Simulation summary

According to vdW-DF-cx, orthorhombic OsOI2 [Immm] has a formation enthalpy of -0.79 eV per atom.
According to r²SCAN+U+rVV10, monoclinic Cu2TlCs2Cl6 [C2/m] has an electric field gradient Vzz at Cs of 0.74 ×10²¹ V/m², a Cs-site field-gradient asymmetry parameter of 0.87, a Cs NQCC (absolute value) of 0.062 MHz, a highest nuclear quadrupole resonance frequency of cesium of 0.012 MHz, an electric field gradient Vzz at Tl of 9.80 ×10²¹ V/m² and a Tl-site field-gradient asymmetry parameter of 0.11.
According to r2SCAN, 2H-CuAlO2 [P63/mmc] (at 600 K) has a lattice thermal conductivity (κl) along [100] of 24 W/mK, a phonon thermal conductivity along b of 24 W/mK and a lattice thermal conductivity along the c axis of 30 W/mK.
According to r2SCAN, tetragonal VNb10TiCr2O8 [P4/mmm] has a site magnetic moment (max.) of 2.78 μ_B, a μ_0M_s of 0.19 T, a magnitude of the spin polarization at the Fermi level of 20 % and an energy gain of the FM state over the most stable alternative spin configuration of 6 meV per magnetic atom.